Calculated properties

## Ti₄CuZn₅ in #123
DFT (r2SCAN) results
unit cell volume (Z = 1): 147.8 Å³

## Fe₅Se₆ in #21
DFT (r2SCAN) results
cell volume V: 526.7 Å³
number of atoms in the cell: 22

## andalusite (Al₂SiO₅)
rigid-ion Morse (force field) results
unit cell volume: 336.9 Å³
number of atoms in the cell: 32

## Sc₃Au₄Ga₇ in #12
DFT (PBEsol) results
volume of the conventional unit cell: 490.0 Å³
number of atoms in the cell: 28
volume per atom: 17.50 Å³